We ran r2SCAN+U on Ca2NbMoO6 (space group C2/m) and found that its volume is 12.4 Å3/atom. When BaCaAg2Sb2 (space group P-3m1) is calculated with r2SCAN+rVV10 shifted to the HSE06 gap, the calculated absorption edge offset above Eg is 0.81 eV, the direct absorption onset at α = 10 μm⁻¹ is 1.76 eV, the α_direct at λ = 589 nm is 26 per μm and the ideal solar cell efficiency for a 0.5 μm thick absorber with direct absorption only is 3.5 %. When tetragonal AgHg2AlS4 (space group I-42m) is calculated with PET-MAD-S 1.6 (machine-learned potential), the volume is 23.6 Å3/atom. When monoclinic LiHf4Te8 (space group C2/m) is calculated with r2SCAN+rVV10, the lowest principal plasma energy is 0.97 eV, the intermediate principal plasma energy normalized to the largest is 1, the solar absorptivity of a planar surface is 62 %, the daylight transmittance at a film thickness of 200 nm is 0.00 %, the quasi-static Q_LSPR (−ε1/ε2) at 555 nm is 0.00 and the power reflection coefficient at 555 nm is 40 %. We ran HSE06 + SOC on electrons in CaAlSiH (space group P3m1) and found that its maximum S²σ/τ at 300 K is 20 ×10¹⁰ W/(m K² s), its maximum S²σ/τ at 600 K is 47 ×10¹⁰ W/(m K² s) and its maximum S²σ/τ at 900 K is 77 ×10¹⁰ W/(m K² s). We ran r2SCAN + SOC on hole-type charge carriers in monoclinic PtSnSe4 (space group P2/m) (remark: The undoped crystal's own electrons and holes change the coefficient by 10 μV/K or more up to 10¹⁸ per cm³ at 600 K and up to 10¹⁹ at 900 K, and the second set's often at heavier doping and lower temperature too. Those values hang on the gap, and on giving electrons and holes the same relaxation time. r2SCAN usually makes a gap too narrow. HSE06 gives these bands a gap of 0.86 eV) and found that its 600 K Seebeck coefficient when doped to 1e+18 carriers per cubic centimeter is 300 uV/K, its 600 K Seebeck coefficient when doped to 1e+19 carriers per cubic centimeter is 340 uV/K, its 600 K Seebeck coefficient when doped to 1e+20 carriers per cubic centimeter is 164 uV/K and its 600 K Seebeck coefficient when doped to 1e+21 carriers per cubic centimeter is 56 uV/K. We ran r2SCAN meta-GGA on orthorhombic ordered Mg0.4Zn0.6Se0.2S0.8 (space group Cmc21) and found that its magnetic moment per atom is 0.00 μB per atom. We ran r2SCAN+U+rVV10 on triclinic WTeCl9 (space group P-1) and found that its 11 component of the elastic stiffness tensor in Voigt notation is 24.2 GPa, its 12 component of the elastic stiffness tensor in Voigt notation is 8.9 GPa, its 13 component of the elastic stiffness tensor in Voigt notation is 6.3 GPa, its 22 component of the elastic stiffness tensor in Voigt notation is 21.9 GPa, its 23 component of the elastic stiffness tensor in Voigt notation is 10.7 GPa and its 33 component of the elastic stiffness tensor in Voigt notation is 24.5 GPa. We ran r2SCAN meta-GGA on trigonal Cs3AgTe2O8 (space group P-3m1) and found that its ab-plane effective electron mass is 0.46 m_0 and its me* along c is 0.54 m_0. When H diffusing interstitially in monoclinic zirconium(IV) oxide (space group P21/c) (singly positive) is calculated with r2SCAN meta-GGA, the migration barrier in the (1 0 0) plane is 0.48 eV and the upper limit on E_mig for 3D diffusion is 1.42 eV. We ran r2SCAN meta-GGA on the (0 0 1) facet of tetragonal SrAg2Sn2 (space group I4/mmm) (top layer Sr, then Sn and, on the other side, top layer Sn, then 2 Ag) and found that its average surface formation energy is 0.83 J/m^2 and its isotropic part of the mean tensile surface stress is -0.4 N/m. When rhombohedral MoTeS (space group R3m) is calculated with r2SCAN+rVV10, the mean Bader basin volume V_Bader of Mo is 14.3 Å3, the mean Bader basin volume V_Bader of Te is 27.5 Å3 and the mean Bader basin volume V_Bader of S is 22.6 Å3. We ran DFT (PBEsol) on Ca3Al2Ge3O12 garnet and found that its calculated bandgap energy is 3.69 eV. In the lab, it shows an optical gap of 6.0 eV (garnet, approximate, absorption edge near 210 nm, diffuse reflectance). We ran r2SCAN meta-GGA on TiNi12Si3 (space group P4/mmm) and found that its average Ti Bader charge is 1.45 e, its average Ni Bader charge is -0.23 e and its average Si Bader charge is 0.44 e. We ran HSE06 + SOC on electrons in YSF (space group P63/mmc) and found that its 600 K Seebeck coefficient when doped to 1e+18 carriers per cubic centimeter is -650 uV/K, its 600 K Seebeck coefficient when doped to 1e+19 carriers per cubic centimeter is -452 uV/K, its 600 K Seebeck coefficient when doped to 1e+20 carriers per cubic centimeter is -258 uV/K and its 600 K Seebeck coefficient when doped to 1e+21 carriers per cubic centimeter is -100 uV/K. When Ce2Ir3Be (space group R-3m) is calculated with r2SCAN meta-GGA, the ωp is 2.58 eV, the Fermi-surface rms average of vF is 2.26 ×10⁵ m/s, the ρ·λ is 20.4 ×10⁻¹⁶ Ω m², the ωp,min is 2.20 eV, the largest intraband plasma frequency is 3.20 eV and the ρ × λ (best axis) is 14.1 ×10⁻¹⁶ Ω m².